Calculated properties

With DFT (PBEsol), we obtain for the (001) surface of GeSi3 in Pmmn (5.5 Å film, hydrogen-capped) a CBM depth below vacuum of 3.35 eV.